compound  symmetry  case  method  remark  result
Sr₂TiNbO₆  C2/m  -  r²SCAN+U  -  Sr 4d partial density of states at the Fermi level per eV per Sr atom 0.032; Ti 3d partial density of states at the Fermi level per eV per Ti atom 1.05; Nb 4d partial density of states at the Fermi level per eV per Nb atom 0.94; O 2p partial density of states at the Fermi level per eV per O atom 0.034
Hg8S3SeTe4  P3m1  on the lattice of Cd8S3SeTe4  r²SCAN  -  ⟨dNN⟩ 2.643 Å; Hg-site bond length averaged over the 4 nearest neighbours 2.712 Å
orthorhombic BaCu₂Se₂  -  -  r²SCAN  without LO-TO splitting  top zone-centre optical mode 196 1/cm
BaReCl₆  R3̄  -  r²SCAN+rVV10  -  mh* (ab plane) 4.3 m₀; effective mass of holes in the c direction 4.6 m₀
Ba2SrNP  P4/mmm  -  optPBE-vdW  -  softest optical mode frequency at q = 0 (negative if unstable) -88.15 1/cm
Pd3PtAu  P21/c  -  r²SCAN  -  unscreened plasma frequency 4.15 eV; RMS Fermi velocity 3.03 ×10⁵ m/s; resistivity–mean free path product (ρλ) 11.8 ×10⁻¹⁶ Ω m²; smallest principal plasma frequency 3.91 eV; ħω_p (max) 4.43 eV; product of resistivity and electron mean free path along the most favourable axis 10.2 ×10⁻¹⁶ Ω m²
LuWO₄  P2/c  -  HSE  -  theoretical E_gap 1.5 eV
Pt₂Ni₂GeSi₃  Pm  -  LDA  -  average volume per atom 13 A^3/atom
Ag₈Zn₄Bi  I4/mmm  -  r²SCAN  -  N(EF) with SOC 0.31 per eV per atom
Y4PdGa3  Pmm2  -  r²SCAN  metallic, and in good metals electrons carry most of the heat  bulk modulus divided by modulus of rigidity 2.76; longitudinal wave velocity 4.30 km/s; shear-wave speed cs 2.13 km/s; Debye sound velocity vD 2.39 km/s; Debye temperature 248 K; κph,min 0.58 W/mK
Y₂AgSn₃  Fmmm  -  r²SCAN  -  ρλ along the worst axis 31.0 ×10⁻¹⁶ Ω m²
Ca(HSeO₄)₂·H₂O  P2₁/c  -  r²SCAN+rVV10  -  ⟨q_Bader⟩(Ca) 1.68 e; ⟨q_Bader⟩(H) 0.65 e; ⟨q_Bader⟩(Se) 2.98 e; ⟨q_Bader⟩(O) -1.14 e